Calculated properties

## LaCoC2 [No. 38]
DFT-LDA results
unit-cell volume (8 atoms): 103.6 Å³

## HfTaNbMo3 [No. 35]
HSE06 hybrid DFT results
unit-cell volume: 204.6 Å³
number of atoms in the cell: 12
volume per atom: 17.05 Å³

## BaMg2Au2 [No. 139]
AM05 results
unit-cell volume (Z = 2): 246.6 Å³

## LiZrPdIn [No. 129]
vdW-DF results
unit-cell volume: 159.1 Å³
number of formula units Z: 2

## LiCu2Al [No. 225]
DFT-LDA results
unit-cell volume: 190.6 Å³
number of atoms in the cell: 16

## Y4Ir2AgAuC2 [No. 139]
rMS-RPBEl results
unit-cell volume (Z = 2): 388.7 Å³

## PdFe [No. 166]
EAM (force field) results
unit-cell volume (hexagonal axes, Z = 3): 79.69 Å³

## Ag5Se4 [I4/m]
DFT (PBEsol) results
unit-cell volume (Z = 2): 434.5 Å³
volume per atom: 24.14 Å³

## alpha-zirconium nitride chloride [No. 59]
r2SCAN+D4 results
unit-cell volume (6 atoms): 119.9 Å³
volume per atom: 19.98 Å³

## Cu2CdSiTeS3 [No. 31]
r2SCAN meta-GGA results
unit-cell volume: 338.7 Å³
number of atoms in the cell: 16
volume per atom: 21.17 Å³

## Y3RuZn2 [No. 123]
r2SCAN+rVV10 results
unit-cell volume (Z = 1): 128.1 Å³

## CsTlPdF6 [F-43m]
r2SCAN meta-GGA results
unit-cell volume (36 atoms): 660.6 Å³

## K2BeFeO4 [No. 82]
r2SCAN meta-GGA results
unit-cell volume (Z = 2): 208.8 Å³
volume per atom: 13.05 Å³

## barium chromate (BaCrO4) [No. 62]
r2SCANh results
unit-cell volume (24 atoms): 367.7 Å³
volume per atom: 15.32 Å³

## ZrGa2Ge [P4/mmm]
DFT-LDA results
unit-cell volume: 66.94 Å³
number of formula units Z: 1

## platinum silicide (PtSi) [No. 12]
HSE12s results
unit-cell volume: 127.1 Å³
number of atoms in the cell: 8
volume per atom: 15.89 Å³

## AgBSe2 [No. 122]
PET-MAD-S 1.6 (machine-learned potential) results
unit-cell volume: 306.1 Å³
number of atoms in the cell: 16

## Sc16AgAl47 [I4/mmm]
r2SCAN meta-GGA results
unit-cell volume (128 atoms): 2189 Å³

## Sc2TiNbGe2 [No. 115]
DFT (PBEsol) results
unit-cell volume (6 atoms): 109.1 Å³

## indium phosphide (InP)
GFN1-xTB (tight binding) results
unit-cell volume (Z = 4): 213.3 Å³

## A15 V3Si [Pm-3n]
r2SCAN meta-GGA results
unit-cell volume: 102.4 Å³
number of formula units Z: 2
volume per atom: 12.80 Å³

## Ca3Th3Sb2Se6 [No. 5]
r2SCAN meta-GGA results
unit-cell volume: 752.9 Å³
number of atoms in the cell: 28
volume per atom: 26.89 Å³

## antimony telluride (Sb2Te3) [No. 12]
r2SCAN+D3(BJ) results
unit-cell volume: 327.3 Å³
number of atoms in the cell: 10

## Co4Pt5Cu [No. 123]
MACE-MPA-0 (machine-learned potential) results
unit-cell volume (Z = 1): 135.9 Å³

## LiAsTe2 [No. 9]
r2SCAN+rVV10 results
unit-cell volume: 428.5 Å³
number of formula units Z: 4
volume per atom: 26.78 Å³

## In3SiCP2N [Pm]
MACE-MPA-0 (machine-learned potential) results
unit-cell volume: 145.5 Å³
number of atoms in the cell: 8

## GaNbS2Se2 [No. 6]
SevenNet-l3i5+D3(BJ) (machine-learned potential) results
unit-cell volume (6 atoms): 122.6 Å³
volume per atom: 20.44 Å³

## fluorite-type mercuric fluoride
PET-OMAD-S (machine-learned potential) results
unit-cell volume (Z = 4): 169.5 Å³
volume per atom: 14.12 Å³

## Hf6NiPt [No. 200]
HSE06 hybrid DFT results
unit-cell volume (8 atoms): 155.0 Å³

## monoclinic Cu2SiS3
r2SCAN meta-GGA results
unit-cell volume (24 atoms): 418.1 Å³

## NaInSn [P63mc]
r2SCAN meta-GGA results
unit-cell volume: 160.9 Å³
number of atoms in the cell: 6

## PbZr4S7 [No. 166]
r2SCAN+rVV10 results
unit-cell volume (hexagonal axes, Z = 3): 815.8 Å³
volume per atom: 22.66 Å³